r²SCAN predicts that a dilute Ti solute in antiperovskite Mn3CuN [Pm-3m] (remark: it replaces Mn; with a chemical potential of -0.18 eV for the replaced atom) has a dissolution energy from the elemental solute of -1.28 eV.
HSE12 gives LaNi$_{2}$Sb$_{2}$ [I4/mmm, tetragonal] a density of states within about 0.2 eV of the Fermi energy of 0.262 states/eV per atom.
r²SCAN gives Ca$_{3}$H$_{2}$Mg [Cmcm, orthorhombic] a ΔH$_{f}$ of -0.3 eV per atom.
r²SCAN predicts that Si$_{5}$Sr$_{4}$Zn$_{3}$ [P$\bar{6}$m2, hexagonal] has a magnetic moment per atom of 0.0 Bohr magnetons per atom.
r2SCAN with the gap of HSE06, with independent particles gives AgHgAsO4 [Cmcm] an extinction coefficient k of the film at 248 nm of 0.45 and an index of refraction of the film at 248 nm of 2.18.
optB88-vdW predicts that Fe$_{5}$Mn [F$\bar{4}$3m, cubic] (under an applied pressure of 5 GPa) has a magnetic moment per atom of 2.3 Bohr magnetons per atom.
r2SCANh gives AgNa$_{3}$O$_{6}$Sn$_{2}$ [C2/m, monoclinic] a static ε$_{r}$ of 10.
r²SCAN gives ordered Hf$_{0.5}$Zr$_{0.5}$Pd$_{2}$In [P$\bar{6}$m2, hexagonal] a mean atoms-in-molecules (AIM) basin volume for Hf of 14.9 Å^3, a mean atoms-in-molecules (AIM) basin volume for Zr of 14.8 Å^3, a mean atoms-in-molecules (AIM) basin volume for Pd of 20.3 Å^3 and a mean atoms-in-molecules (AIM) basin volume for In of 18.3 Å^3.
r2SCAN+rVV10 gives 1L-PdSe$_{2}$ supported on CoSi$_{2}$(111) (remark: the sheet didn't stay whole) a work of separation without relaxation of 2.422 J/m², an interfacial spacing of 2.215 Å, a work function Φ of the contact of 5.291 eV and a vacuum level change (sheet-covered minus bare surface) of -0.158 eV.
r²SCAN gives Zn3Si2O7 [C2221] a V/N of 12 Å3/atom.
r²SCAN predicts that BiIn$_{3}$Te$_{6}$ [P$\bar{1}$, triclinic] has a V/N of 39 Å3/atom.
r2SCAN+rVV10 predicts that MoSiO2 [P3m1] (at 2 GPa) has a computed energy gap of 0.0 eV.
r²SCAN gives GaS$_{5}$Sr$_{2}$Y [Cmc2$_{1}$, orthorhombic] a maximum phonon frequency of 406 1/cm, a highest longitudinal-optic mode frequency at the Brillouin zone centre of 406 1/cm, a mean phonon frequency of 187 1/cm, an equivalent Debye temperature for the first phonon frequency moment of 358 K, a max. phononic bandgap width of 35 1/cm and a ZPVE of 34.7 meV atom⁻¹.
PBEsol predicts that AsFeTi [P$\bar{6}$2m, hexagonal] has a V/N of 13 Å3/atom.
HSE06 gives VWSe2Te2 [P-6m2] a magnetic moment per atom of 0.2 Bohr magnetons per atom.
r2SCAN+U predicts that NiCoCrO4 [P41] has a ΔH$_{f}$ of -1.6 eV per atom.
rVV10 gives C$_{9}$H$_{8}$INO$_{2}$S [P$\bar{1}$, triclinic] (under an applied pressure of 6 GPa) (remark: doubtful: the cell isn't fully relaxed; without LO-TO splitting) a highest-frequency Γ mode without LO–TO splitting of 3119 1/cm.
r²SCAN predicts that Ba$_{4}$GaPd$_{4}$ [P4$_{2}$/n, tetragonal] has a size of the Pd NMR quadrupolar coupling C$_{Q}$ of 171 MHz, a Pd NQR frequency ν$_{NQR}$ (highest line) of 48.5 MHz, an EFG V$_{zz}$ (Ga) of 4.09 ×10²¹ V/m², an EFG asymmetry parameter η at the Ga site of 0.00, a size of the Ga NMR quadrupolar coupling C$_{Q}$ of 16.9 MHz and a Ga NQR frequency ν$_{NQR}$ (highest line) of 8.45 MHz.
PBEsol+DMFT predicts that SnVGe2 [Pmc21] (on the lattice of SnSiGe2) has a largest lasting magnetic moment of any d shell in the paramagnetic regime of 1.233 μB, a largest equal-time local magnetic moment of any d shell of 2.285 μB and a QP mass enhancement of 1.939.
r2SCAN+rVV10 predicts that Pm-3m LaSn3(110) on P3221 SiO2(01-11) (remark: this method failed a lab check: work of separation) has a work of separation per unit area of 1.27 J/m².
r²SCAN gives O$_{9}$RaSi$_{3}$Ti [P$\bar{6}$c2, hexagonal] a mean Bader effective charge Q$_{B}$ of Ra of 1.74 e, a mean Bader effective charge Q$_{B}$ of Ti of 2.46 e, a mean Bader effective charge Q$_{B}$ of Si of 3.33 e and a mean Bader effective charge Q$_{B}$ of O of -1.58 e.
r2SCAN with HSE06 band edges gives the S self-interstitial in CdMg$_{5}$S$_{6}$ [C2/m, monoclinic] a zero-phonon line energy E$_{ZPL}$ for capture of an electron by the defect with charge +1 of 2.57 eV, an E$_{rel}$ (e⁻ capture at q = +1) of 0.48 eV, an avg. phonon energy (e⁻ capture at q = +1) of 35 meV, a HR factor S, lower limit (e⁻ capture, charge state +1) of 13.6, a classical electron capture barrier for charge state +1 of 2.26 eV and a vertical emission energy for radiative electron capture by the +1 state of 2.09 eV.
r2SCAN+U+rVV10 predicts that AgBr$_{4}$Cl$_{2}$Cs$_{2}$Cu [I4/mmm, tetragonal] has a ratio of absorption cross-section to particle volume for a small sphere suspended in water at wavelengths of 400 to 700 nm of 18 μm²/μm³ and a ratio of absorption cross-section to particle volume for a small sphere suspended in water at wavelengths of 700 to 1350 nm of 22 μm²/μm³.
r2SCAN+rVV10 with HSE06 band edges predicts that the MgPSe$_{3}$(0001)/hexagonal GaN(0001)A interface has an E$_{v}$(MgPSe$_{3}$) - E$_{v}$(GaN) of 0.73 eV and an E$_{c}$(MgPSe$_{3}$) - E$_{c}$(GaN) of 0.53 eV.
r²SCAN gives Au$_{6}$Cu$_{2}$Ga [P4$_{2}$/mnm, tetragonal] a Cu 3d projected DOS at the Fermi level (states/eV per Cu atom) of 0.12, an Au 5d projected DOS at the Fermi level (states/eV per Au atom) of 0.095, a Ga 4s projected DOS at the Fermi level (states/eV per Ga atom) of 0.12 and a Ga 4p projected DOS at the Fermi level (states/eV per Ga atom) of 0.47.
r2SCAN with HSE06 band edges gives a vacant Al site in ordered Ga$_{0.75}$Al$_{0.25}$N [Pm, monoclinic] (growth conditions giving the lowest defect formation energy) a ΔH$_{f}$ (E$_{F}$ = E$_{VBM}$ + E$_{g}$/2) of 7.08 eV.
MS1 gives PdSc$_{6}$Si$_{2}$ [P$\bar{6}$2m, hexagonal] a density of states within about 0.2 eV of the Fermi energy of 1.421 states/eV per atom.
HSE06 + SOC predicts that electrons in C14H16N2O8Zn [P-1] has a highest power factor normalised by the relaxation time at 300 K of 7.3 ×10¹⁰ W/(m K² s), a highest power factor normalised by the relaxation time at 600 K of 11 ×10¹⁰ W/(m K² s) and a highest power factor normalised by the relaxation time at 900 K of 12 ×10¹⁰ W/(m K² s).
r²SCAN gives ordered Ba$_{0.5}$Ca$_{0.5}$Pd$_{4}$B [P6/mmm, hexagonal] a ΔH$_{f}$ of -0.6 eV per atom.
r2SCAN with HSE06 band edges predicts that Si-site Hf in sinoite (N$_{2}$OSi$_{2}$) (growth conditions giving the lowest defect formation energy) has a defect formation energy of the +1 charge state for E$_{F}$ at the valence band edge of 1.71 eV, a defect formation energy of the 0 charge state for E$_{F}$ at the valence band edge of 2.20 eV, a defect formation energy of the -1 charge state for E$_{F}$ at the valence band edge of 8.02 eV, a defect formation energy of the -2 charge state for E$_{F}$ at the valence band edge of 13.16 eV and a defect formation energy of the -3 charge state for E$_{F}$ at the valence band edge of 20.23 eV.
TASK predicts that MoS$_{4}$Zr [Pm, monoclinic] has a density of states within about 0.2 eV of the Fermi energy of 0.494 states/eV per atom.
SevenNet-0 (machine-learned potential) predicts that L12 TiNi3 [Pm-3m] has a bulk modulus of 202 GPa.